Calculated properties

Compound  Symmetry  Method  Result
ordered ZnSnSb1.5P0.5  C2  r2SCAN+rVV10  Zn phonon band center 143 cm⁻¹; Sn phonon band center 129 cm⁻¹; Sb phonon band center 124 cm⁻¹; P phonon band center 281 cm⁻¹
BaSb2Zn2  Pnma  r2SCAN+rVV10  Ba phonon band center 73 cm⁻¹; Zn phonon band center 128 cm⁻¹; Sb phonon band center 112 cm⁻¹
Ag5Cr2F12  C2/m  r2SCAN+U  Ag phonon band center 95 cm⁻¹; Cr phonon band center 330 cm⁻¹; F phonon band center 273 cm⁻¹
C8H16Ba2O14  P-1  r2SCAN+rVV10  Ba phonon band center 98 cm⁻¹; H phonon band center 1693 cm⁻¹; C phonon band center 924 cm⁻¹; O phonon band center 429 cm⁻¹
AsCaPt  I4_1md  r2SCAN meta-GGA  Ca phonon band center 150 cm⁻¹; Pt phonon band center 91 cm⁻¹; As phonon band center 168 cm⁻¹
Ge4La3Pd4  Immm  r2SCAN meta-GGA  La phonon band center 92 cm⁻¹; Pd phonon band center 108 cm⁻¹; Ge phonon band center 154 cm⁻¹
Ca(SCN)2·4H2O  P3_221  r2SCAN+rVV10  Ca phonon band center 201 cm⁻¹; C phonon band center 752 cm⁻¹; O phonon band center 373 cm⁻¹; N phonon band center 538 cm⁻¹; H phonon band center 1637 cm⁻¹; S phonon band center 229 cm⁻¹
S3Sn2Tl2  C2/c  r2SCAN+rVV10  Tl phonon band center 47 cm⁻¹; Sn phonon band center 93 cm⁻¹; S phonon band center 197 cm⁻¹
RbLuSe2  R-3m  r2SCAN+rVV10  Rb phonon band center 84 cm⁻¹; Lu phonon band center 99 cm⁻¹; Se phonon band center 138 cm⁻¹
Ca2Mn2O2SSe  Cm  r2SCAN meta-GGA  Ca phonon band center 194 cm⁻¹; Mn phonon band center 178 cm⁻¹; O phonon band center 391 cm⁻¹; Se phonon band center 139 cm⁻¹; S phonon band center 214 cm⁻¹
BaAu2SnS4  I222  r2SCAN+rVV10  Ba phonon band center 66 cm⁻¹; Au phonon band center 74 cm⁻¹; Sn phonon band center 141 cm⁻¹; S phonon band center 245 cm⁻¹
Rb4In2S5  P-1  r2SCAN+rVV10  Rb phonon band center 70 cm⁻¹; In phonon band center 129 cm⁻¹; S phonon band center 201 cm⁻¹